Calculated properties

| Formula | Space group | Method | Total e–ph coupling constant | Relative contribution of the three lowest phonon branches to λ [%] | Superconducting Tc [K] | Tc (anisotropic) [K] | Electronic heat capacity coefficient renormalised by electron-phonon coupling [mJ/(K² mol of formula units)] | Density of states at the Fermi level for both spins [per eV per atom] |
|---|---|---|---|---|---|---|---|---|
| Ba₂PtCu | R3m | r2SCAN | 0.35 | 41 | 0.00 | 0.10 | 13 | 0.99 |
| SrAg₂Ge₂ | I4/mmm | r2SCAN | 0.34 | 29 | 0.00 | 0.00 | 4.7 | 0.30 |